Ti3Ni (space group P4/mmm, #123) by GGA-PBEsol -> cell volume (Z = 1) 58.75 Å³
CsMo3O8 (space group P-3m1, #164) by r²SCAN+U -> cell volume 237.8 Å³, number of atoms in the cell 12